## amorphous Ta28.57O71.43, substitutional Si on the O site (Si_O), mean over sites
hybrid DFT (HSE06) results
remark: this method missed its lab check; a learned potential made the glass
vertical CTL (+1 → +2) vs. VBM: 2.80 eV
vertical (Franck–Condon) +1 → +2 transition level below the CBM: 2.09 eV
vertical CTL (0 → +1) vs. VBM: 2.59 eV
vertical (Franck–Condon) 0 → +1 transition level below the CBM: 2.30 eV
vertical CTL (-1 → 0) vs. VBM: 3.53 eV
vertical (Franck–Condon) -1 → 0 transition level below the CBM: 1.36 eV

## amorphous Nb28.57O71.43, substitutional Ge on the Nb site (Ge_Nb), mean over sites
hybrid DFT (HSE06) results
remark: this method missed its lab check; a learned potential made the glass
vertical CTL (0 → -1) vs. VBM: 2.96 eV
vertical (Franck–Condon) 0 → -1 transition level below the CBM: 1.35 eV
vertical CTL (-3 → -2) vs. VBM: 1.36 eV
vertical (Franck–Condon) -3 → -2 transition level below the CBM: 2.97 eV

## amorphous La40O60, substitutional B on the La site (B_La), mean over sites
hybrid DFT (HSE06) results
remark: this method missed its lab check; a learned potential made the glass; only 2 of 6 sites gave a value
vertical CTL (+1 → 0) vs. VBM: 2.32 eV
vertical (Franck–Condon) +1 → 0 transition level below the CBM: 2.42 eV

## amorphous Hf16.67Si16.67O66.67, substitutional S on the O site (S_O), mean over sites
hybrid DFT (HSE06) results
remark: this method missed its lab check; a learned potential made the glass
vertical CTL (+1 → 0) vs. VBM: 2.99 eV
vertical (Franck–Condon) +1 → 0 transition level below the CBM: 2.95 eV
vertical CTL (0 → +1) vs. VBM: 0.06 eV
vertical (Franck–Condon) 0 → +1 transition level below the CBM: 5.90 eV
vertical CTL (-1 → 0) vs. VBM: 4.04 eV
vertical (Franck–Condon) -1 → 0 transition level below the CBM: 1.94 eV

## amorphous Si33.33O66.67, C interstitial (C_i), mean over sites
hybrid DFT (HSE06) results
remark: this method missed its lab check; a learned potential made the glass; HSE06 spreads holes too much in silica
vertical CTL (0 → -1) vs. VBM: 7.53 eV
vertical (Franck–Condon) 0 → -1 transition level below the CBM: -0.04 eV
vertical CTL (-1 → 0) vs. VBM: 3.99 eV
vertical (Franck–Condon) -1 → 0 transition level below the CBM: 3.50 eV
vertical CTL (-2 → -1) vs. VBM: 5.35 eV
vertical (Franck–Condon) -2 → -1 transition level below the CBM: 2.14 eV

## amorphous Ti33.33O66.67, vacancy on the O site (V_O), mean over sites
hybrid DFT (HSE06) results
remark: this method missed its lab check; a learned potential made the glass; only 1 of 12 sites gave a value
vertical CTL (+2 → +1) vs. VBM: 4.21 eV
vertical (Franck–Condon) +2 → +1 transition level below the CBM: 0.06 eV
vertical CTL (-1 → 0) vs. VBM: 2.96 eV
vertical (Franck–Condon) -1 → 0 transition level below the CBM: 1.23 eV

## amorphous La18.18Si18.18O63.64, substitutional C on the O site (C_O), mean over sites
hybrid DFT (HSE06) results
remark: this method missed its lab check; a learned potential made the glass
vertical CTL (0 → +1) vs. VBM: 1.24 eV
vertical (Franck–Condon) 0 → +1 transition level below the CBM: 4.59 eV
vertical CTL (-1 → 0) vs. VBM: 1.50 eV
vertical (Franck–Condon) -1 → 0 transition level below the CBM: 4.33 eV
vertical CTL (-1 → -2) vs. VBM: 4.93 eV
vertical (Franck–Condon) -1 → -2 transition level below the CBM: 0.90 eV

## amorphous Al25Hf12.5O62.5, substitutional C on the Al site (C_Al), mean over sites
hybrid DFT (HSE06) results
remark: this method missed its lab check; a learned potential made the glass
vertical CTL (0 → +1) vs. VBM: 2.08 eV
vertical (Franck–Condon) 0 → +1 transition level below the CBM: 3.65 eV
vertical CTL (-1 → 0) vs. VBM: 0.33 eV
vertical (Franck–Condon) -1 → 0 transition level below the CBM: 5.45 eV

## amorphous MgAl2O4, Ge on Al's site, mean over sites
hybrid DFT (HSE06) results
remark: this method missed its lab check; a learned potential made the glass; often inside a band
vertical CTL (0 → -1) vs. VBM: 5.07 eV
vertical (Franck–Condon) 0 → -1 transition level below the CBM: 0.11 eV

## amorphous Si36.36N18.18O45.45, vacancy on the O site (V_O), mean over sites
hybrid DFT (HSE06) results
remark: this method missed its lab check in oxides; a learned potential made the glass; HSE06 spreads holes too much in silica; only 3 of 6 sites gave a value; often inside a band
vertical CTL (-1 → -2) vs. VBM: 6.21 eV
vertical (Franck–Condon) -1 → -2 transition level below the CBM: -0.85 eV

## amorphous Si42.86N57.14 (at.%), Cl interstitial (Cl_i), mean over sites
hybrid DFT (HSE06) results
remark: this method missed its lab check in oxides; a learned potential made the glass; only 1 of 6 sites gave a value
vertical CTL (-1 → 0) vs. VBM: 0.34 eV
vertical (Franck–Condon) -1 → 0 transition level below the CBM: 3.57 eV